{"compound": "aluminium monotelluride", "space_group": "P63/mmc", "method": "DFT (LDA)", "unit cell volume (Z = 2) [Å³]": 95.61, "volume per atom [Å³]": 23.90}
{"compound": "Ag4BrCl3", "space_group": "P-43m", "method": "r²SCAN+D3(BJ)", "unit cell volume (8 atoms) [Å³]": 216.8}
{"compound": "Ti3Mo3C2N4", "space_group": "P3m1", "method": "DFT (r2SCAN)", "unit cell volume (Z = 1) [Å³]": 121.3}
{"compound": "Sr2Rh2Ga", "space_group": "C2/c", "method": "DFT (r2SCAN)", "unit cell volume (Z = 4) [Å³]": 459.0}